DFT results

| Crystal | Space group | Theory | Intraband plasma frequency [eV] | rms band velocity at the Fermi level [×10⁵ m/s] | ρ·λ [×10⁻¹⁶ Ω m²] | Minimum unscreened plasma frequency [eV] | Largest intraband plasma frequency [eV] | Figure of merit ρλ along the optimal transport axis [×10⁻¹⁶ Ω m²] |
|---|---|---|---|---|---|---|---|---|
| monoclinic CaCuSr | C2/m | r²SCAN | 3.47 | 4.63 | 20.4 | 3.00 | 4.22 | 14.8 |